Computed values

According to r2SCAN, cubic InGa$_{4}$Bi intermetallic (F$\bar{4}$3m, cubic) has a volume of 22 Å³ per atom. According to r2SCAN, tetragonal Y$_{3}$IrS$_{2}$ (yttrium iridium sulfide) (I4/mmm, tetragonal) has a volume of 22 Å³ per atom. According to r²SCAN+U, triclinic Sr$_{2}$ZrVO$_{6}$ (strontium zirconium vanadium oxide) (P$\bar{1}$, triclinic) has a volume of 13 Å³ per atom. According to r2SCAN, monoclinic Fe$_{3}$RuB$_{16}$ (iron ruthenium boride) (P2/m, monoclinic) has a volume of 7 Å³ per atom.